Simulation summary

[r2SCAN] Cu4Zn4Al (I4/mmm): Zn quadrupolar coupling magnitude = 2.58 MHz, highest ν_NQR(Zn) = 0.760 MHz, Vzz(Al) = 0.47 ×10²¹ V/m², asymmetry parameter of the electric field gradient at Al = 0.00, Al quadrupolar coupling magnitude = 1.68 MHz, highest ν_NQR(Al) = 0.505 MHz